Computed values

Q: What does r2SCAN give for Ce1 Ni2 Sb2 (#129)?
A: The Ce 5d partial density of states at the Fermi level per eV per Ce atom is 0.37, the Ce 4f partial density of states at the Fermi level per eV per Ce atom is 0.55, the Ni 3d partial density of states at the Fermi level per eV per Ni atom is 0.44, the Sb 5s partial density of states at the Fermi level per eV per Sb atom is 0.027 and the Sb 5p partial density of states at the Fermi level per eV per Sb atom is 0.24.

Q: What does r2SCAN give for Ba5 In1 (#123)?
A: The Ba 5d partial density of states at the Fermi level per eV per Ba atom is 0.37, the In 5s partial density of states at the Fermi level per eV per In atom is 0.029 and the In 5p partial density of states at the Fermi level per eV per In atom is 0.58.

Q: What does r2SCAN+rVV10 give for La4 Sb1 Te3 (#139)?
A: The La 5d partial density of states at the Fermi level per eV per La atom is 0.79, the La 4f partial density of states at the Fermi level per eV per La atom is 0.18, the Sb 5s partial density of states at the Fermi level per eV per Sb atom is 0.004, the Sb 5p partial density of states at the Fermi level per eV per Sb atom is 0.10, the Te 5s partial density of states at the Fermi level per eV per Te atom is 0.003 and the Te 5p partial density of states at the Fermi level per eV per Te atom is 0.061.

Task: estimate the r2SCAN+rVV10 result for lanthanum tritelluride (#63).
Answer: La 5d partial density of states at the Fermi level per eV per La atom 0.026, La 4f partial density of states at the Fermi level per eV per La atom 0.024, Te 5s partial density of states at the Fermi level per eV per Te atom 0.015 and Te 5p partial density of states at the Fermi level per eV per Te atom 0.22

Task: estimate the r2SCAN+rVV10 result for BaScBi3 (Pbcm).
Answer: Ba 5d partial density of states at the Fermi level per eV per Ba atom 0.47, Sc 3d partial density of states at the Fermi level per eV per Sc atom 0.66, Bi 6s partial density of states at the Fermi level per eV per Bi atom 0.021 and Bi 6p partial density of states at the Fermi level per eV per Bi atom 0.43

Task: estimate the r2SCAN result for La3V2N6 (I4/mmm).
Answer: La 5d partial density of states at the Fermi level per eV per La atom 0.20, La 4f partial density of states at the Fermi level per eV per La atom 0.054, V 3d partial density of states at the Fermi level per eV per V atom 0.75 and N 2p partial density of states at the Fermi level per eV per N atom 0.065

Task: estimate the r2SCAN+rVV10 result for La3PSe2 (Immm).
Answer: La 5d partial density of states at the Fermi level per eV per La atom 0.63, La 4f partial density of states at the Fermi level per eV per La atom 0.12, P 3p partial density of states at the Fermi level per eV per P atom 0.064 and Se 4p partial density of states at the Fermi level per eV per Se atom 0.053

Task: estimate the r2SCAN result for Cr1 Mo3 Ta4 (#123).
Answer: Ta 5d partial density of states at the Fermi level per eV per Ta atom 0.42, Mo 4d partial density of states at the Fermi level per eV per Mo atom 0.65 and Cr 3d partial density of states at the Fermi level per eV per Cr atom 1.16

Task: estimate the r2SCAN result for Hf6ZnAl (P4/mmm).
Answer: Hf 5d partial density of states at the Fermi level per eV per Hf atom 0.97, Zn 3d partial density of states at the Fermi level per eV per Zn atom 0.016 and Al 3p partial density of states at the Fermi level per eV per Al atom 0.19

Q: What does r2SCAN give for MgNiRuP2 (I-4m2)?
A: The Ni 3d partial density of states at the Fermi level per eV per Ni atom is 0.65, the Ru 4d partial density of states at the Fermi level per eV per Ru atom is 0.76 and the P 3p partial density of states at the Fermi level per eV per P atom is 0.23.

Task: estimate the r2SCAN result for iron disilicide (#225).
Answer: Fe 3d partial density of states at the Fermi level per eV per Fe atom 1.53 and Si 3p partial density of states at the Fermi level per eV per Si atom 0.27

Task: estimate the r2SCAN result for Mg3CuAu12 (P4/mmm).
Answer: Cu 3d partial density of states at the Fermi level per eV per Cu atom 0.070 and Au 5d partial density of states at the Fermi level per eV per Au atom 0.10

Q: What does r2SCAN give for Al2 Ca1 Sn2 (#164)?
A: The Ca 3d partial density of states at the Fermi level per eV per Ca atom is 0.10, the Al 3p partial density of states at the Fermi level per eV per Al atom is 0.061, the Sn 5s partial density of states at the Fermi level per eV per Sn atom is 0.018 and the Sn 5p partial density of states at the Fermi level per eV per Sn atom is 0.13.

Task: estimate the r2SCAN result for La3Pd4In7 (C2/m).
Answer: La 5d partial density of states at the Fermi level per eV per La atom 0.84, La 4f partial density of states at the Fermi level per eV per La atom 0.089, Pd 4d partial density of states at the Fermi level per eV per Pd atom 0.17, In 5s partial density of states at the Fermi level per eV per In atom 0.053 and In 5p partial density of states at the Fermi level per eV per In atom 0.43

Task: estimate the r2SCAN result for P1 S1 Zr1 (#71).
Answer: Zr 4d partial density of states at the Fermi level per eV per Zr atom 0.29, P 3p partial density of states at the Fermi level per eV per P atom 0.14 and S 3p partial density of states at the Fermi level per eV per S atom 0.062

Q: What does r2SCAN+rVV10 give for As8 Se9 (#166)?
A: The As 4s partial density of states at the Fermi level per eV per As atom is 0.001, the As 4p partial density of states at the Fermi level per eV per As atom is 0.012 and the Se 4p partial density of states at the Fermi level per eV per Se atom is 0.003.

Q: What does r2SCAN give for HoCoSi (Pnma)?
A: The Ho 5d partial density of states at the Fermi level per eV per Ho atom is 0.60, the Co 3d partial density of states at the Fermi level per eV per Co atom is 0.83 and the Si 3p partial density of states at the Fermi level per eV per Si atom is 0.39.

Task: estimate the r2SCAN result for Ba3Ga2SnGe (Imm2).
Answer: Ge 4p partial density of states at the Fermi level per eV per Ge atom 0.15

Q: What does r2SCAN give for SrBi3Ru4O14 (C2)?
A: The Sr 4d partial density of states at the Fermi level per eV per Sr atom is 0.009, the Bi 6s partial density of states at the Fermi level per eV per Bi atom is 0.018, the Bi 6p partial density of states at the Fermi level per eV per Bi atom is 0.097, the Ru 4d partial density of states at the Fermi level per eV per Ru atom is 0.79 and the O 2p partial density of states at the Fermi level per eV per O atom is 0.077.

Task: estimate the r2SCAN result for Nb8 V1 (#139).
Answer: Nb 4d partial density of states at the Fermi level per eV per Nb atom 1.05 and V 3d partial density of states at the Fermi level per eV per V atom 1.06

Task: estimate the r2SCAN result for Ag4 Au1 Zn4 (#139).
Answer: Ag 4d partial density of states at the Fermi level per eV per Ag atom 0.038, Au 5d partial density of states at the Fermi level per eV per Au atom 0.062 and Zn 3d partial density of states at the Fermi level per eV per Zn atom 0.005

Task: estimate the r2SCAN result for Sc3RhIn2GaGe2 (Amm2).
Answer: Ge 4s partial density of states at the Fermi level per eV per Ge atom 0.016 and Ge 4p partial density of states at the Fermi level per eV per Ge atom 0.066

Task: estimate the r2SCAN result for Au3 Ga1 Y1 (#62).
Answer: Y 4d partial density of states at the Fermi level per eV per Y atom 0.68, Au 5d partial density of states at the Fermi level per eV per Au atom 0.078, Ga 4s partial density of states at the Fermi level per eV per Ga atom 0.057 and Ga 4p partial density of states at the Fermi level per eV per Ga atom 0.46

Q: What does r2SCAN give for Al3 Pd1 Ru2 (#65)?
A: The Ru 4d partial density of states at the Fermi level per eV per Ru atom is 0.33, the Pd 4d partial density of states at the Fermi level per eV per Pd atom is 0.068 and the Al 3p partial density of states at the Fermi level per eV per Al atom is 0.10.

Task: estimate the r2SCAN result for Fe4SnP12 (Im-3).
Answer: Fe 3d partial density of states at the Fermi level per eV per Fe atom 0.42, Sn 5s partial density of states at the Fermi level per eV per Sn atom 0.044, Sn 5p partial density of states at the Fermi level per eV per Sn atom 0.040 and P 3p partial density of states at the Fermi level per eV per P atom 0.079

Task: estimate the r2SCAN result for Nb1 Sc5 Zn4 (#123).
Answer: Sc 3d partial density of states at the Fermi level per eV per Sc atom 1.08, Nb 4d partial density of states at the Fermi level per eV per Nb atom 1.04 and Zn 3d partial density of states at the Fermi level per eV per Zn atom 0.021

Q: What does r2SCAN give for Y1 Zr5 (#38)?
A: The Y 4d partial density of states at the Fermi level per eV per Y atom is 0.43 and the Zr 4d partial density of states at the Fermi level per eV per Zr atom is 0.60.

Task: estimate the r2SCAN+rVV10 result for As3 Sb1 Te4 Y8 (#166).
Answer: Y 4d partial density of states at the Fermi level per eV per Y atom 0.64, Sb 5s partial density of states at the Fermi level per eV per Sb atom 0.003, Sb 5p partial density of states at the Fermi level per eV per Sb atom 0.086, As 4s partial density of states at the Fermi level per eV per As atom 0.005, As 4p partial density of states at the Fermi level per eV per As atom 0.061 and Te 5s partial density of states at the Fermi level per eV per Te atom 0.004

Task: estimate the r2SCAN result for Sn1 Ti3 (#221).
Answer: Ti 3d partial density of states at the Fermi level per eV per Ti atom 1.00, Sn 5s partial density of states at the Fermi level per eV per Sn atom 0.004 and Sn 5p partial density of states at the Fermi level per eV per Sn atom 0.075

Task: estimate the r2SCAN result for Au1 Cu1 La1 (#187).
Answer: La 5d partial density of states at the Fermi level per eV per La atom 0.97, La 4f partial density of states at the Fermi level per eV per La atom 0.12, Cu 3d partial density of states at the Fermi level per eV per Cu atom 0.061 and Au 5d partial density of states at the Fermi level per eV per Au atom 0.057

Q: What does r2SCAN give for Ag1 Au2 Pd5 (#55)?
A: The Pd 4d partial density of states at the Fermi level per eV per Pd atom is 0.92, the Ag 4d partial density of states at the Fermi level per eV per Ag atom is 0.088 and the Au 5d partial density of states at the Fermi level per eV per Au atom is 0.13.

Task: estimate the r2SCAN result for Nb4 Pt1 Ta4 (#139).
Answer: Ta 5d partial density of states at the Fermi level per eV per Ta atom 0.62, Nb 4d partial density of states at the Fermi level per eV per Nb atom 0.70 and Pt 5d partial density of states at the Fermi level per eV per Pt atom 0.15